{"formula": "monoclinic Ag2HfS8Y2Zr", "sg": "C2/m, monoclinic", "xc": "DFT-HSE06", "unit cell volume [Å³]": 660.0, "number of formula units Z": 2}
{"formula": "monoclinic ordered Ca2Ta0.5Nb0.5As3", "sg": "C2, monoclinic", "xc": "PET-OMat-S (machine-learned potential)", "unit cell volume (24 atoms) [Å³]": 685.8}
{"formula": "trigonal Cd2GaS4Y", "sg": "P-3m1, trigonal", "xc": "DFT-HSE06", "unit cell volume (Z = 1) [Å³]": 198.5}
{"formula": "tetragonal Ge2Pd2Th", "sg": "I4/mmm, tetragonal", "xc": "DFT-PBEsol", "unit cell volume [Å³]": 184.7, "number of formula units Z": 2}
{"formula": "BaCaTc2O6", "sg": "R32", "xc": "DFT-HSE06", "unit cell volume (hexagonal axes) [Å³]": 371.7, "number of atoms in the cell": 30}
{"formula": "monoclinic Al2As3In2Sb", "sg": "Pm, monoclinic", "xc": "DFT-PBEsol", "unit cell volume [Å³]": 215.1, "number of formula units Z": 1}
{"formula": "tetragonal CoGeSn2Sr", "sg": "I4mm, tetragonal", "xc": "r2SCAN+rVV10", "unit cell volume [Å³]": 220.8, "number of atoms in the cell": 10}
{"formula": "L10 IrV", "xc": "DFT-PBEsol", "unit cell volume (Z = 1) [Å³]": 26.89}
{"formula": "Ge5Se6", "sg": "C2/m", "xc": "DFT-r2SCAN", "unit cell volume (22 atoms) [Å³]": 503.5}
{"formula": "hexagonal B4GeNb2V", "sg": "P-6m2, hexagonal", "xc": "DFT-r2SCAN", "unit cell volume (Z = 1) [Å³]": 84.56}
{"formula": "MgPtF6", "sg": "Fm-3m", "xc": "DFT-r2SCAN", "unit cell volume [Å³]": 475.8, "number of formula units Z": 4}
{"formula": "orthorhombic CsInSb4", "sg": "Fdd2, orthorhombic", "xc": "DFT-r2SCAN", "unit cell volume (48 atoms) [Å³]": 1776}
{"formula": "orthorhombic Au3Ga2Y", "sg": "Pnma, orthorhombic", "xc": "DFT-r2SCAN", "unit cell volume (24 atoms) [Å³]": 469.7}
{"formula": "monoclinic Cs5KSe4Zn", "sg": "Cc, monoclinic", "xc": "DFT-PBE", "unit cell volume (Z = 4) [Å³]": 1804, "volume per atom [Å³]": 40.99}
{"formula": "trigonal Al5GaP6", "sg": "P31m, trigonal", "xc": "DFT-PBEsol", "unit cell volume (Z = 1) [Å³]": 245.0, "volume per atom [Å³]": 20.41}
{"formula": "orthorhombic Br7IrPt", "sg": "Pnma, orthorhombic", "xc": "r2SCAN+rVV10", "unit cell volume [Å³]": 1937, "number of atoms in the cell": 72}
{"formula": "orthorhombic NbSi4TiZr2", "sg": "Pmmm, orthorhombic", "xc": "PET-OMAD-S (machine-learned potential)", "unit cell volume (Z = 1) [Å³]": 129.3, "volume per atom [Å³]": 16.16}
{"formula": "Sr2ZrTiO6", "sg": "P4mm", "xc": "DFT-PBE", "unit cell volume [Å³]": 135.9, "number of formula units Z": 1}
{"formula": "triclinic ClPS4Zr", "sg": "P-1, triclinic", "xc": "r2SCAN+rVV10", "unit cell volume (14 atoms) [Å³]": 335.9}
{"formula": "tetragonal PPbTeY", "sg": "P4/mmm, tetragonal", "xc": "MACE-MPA-0 (machine-learned potential)", "unit cell volume (Z = 1) [Å³]": 115.7}
{"formula": "rock-salt EuO", "xc": "SevenNet-l3i5 (machine-learned potential)", "unit cell volume [Å³]": 131.3, "number of atoms in the cell": 8}
{"formula": "GdNiPb2", "sg": "P4/nmm", "xc": "PET-OMat-S (machine-learned potential)", "unit cell volume [Å³]": 192.7, "number of formula units Z": 2, "volume per atom [Å³]": 24.09}
{"formula": "trigonal CaCdF6Pb", "sg": "P-3m1, trigonal", "xc": "r2SCAN+rVV10", "unit cell volume (Z = 2) [Å³]": 258.3}
{"formula": "RuAl5", "sg": "P4/mmm", "xc": "DFT-PBEsol", "unit cell volume [Å³]": 92.25, "number of formula units Z": 1}
{"formula": "B2 FeTi", "xc": "DFT-PBE", "unit cell volume (Z = 1) [Å³]": 25.86}
{"formula": "trigonal C6Cu3Ge2Li2Na2", "sg": "P-3m1, trigonal", "xc": "DFT-PBEsol", "unit cell volume (15 atoms) [Å³]": 209.7}
{"formula": "orthorhombic BP", "sg": "Fmm2, orthorhombic", "xc": "GFN1-xTB (tight binding)", "unit cell volume (Z = 4) [Å³]": 128.4}
{"formula": "monoclinic Mo2S3Se3Ta", "sg": "Cm, monoclinic", "xc": "rev-vdW-DF2", "unit cell volume (18 atoms) [Å³]": 351.4, "volume per atom [Å³]": 19.52}
{"formula": "tetragonal AuBHg2Se4", "sg": "I-4, tetragonal", "xc": "DFT-r2SCAN", "unit cell volume (Z = 2) [Å³]": 383.7}
{"formula": "triclinic CuO4PbSiTl", "sg": "P-1, triclinic", "xc": "r2SCAN+U", "unit cell volume [Å³]": 526.1, "number of formula units Z": 4}
{"formula": "monoclinic BrCl6Rb", "sg": "C2/m, monoclinic", "xc": "r2SCAN+rVV10", "unit cell volume [Å³]": 492.2, "number of formula units Z": 2}
{"formula": "hexagonal O2Si", "sg": "P6_222, hexagonal", "xc": "rigid-ion Morse (force field)", "unit cell volume (9 atoms) [Å³]": 124.6}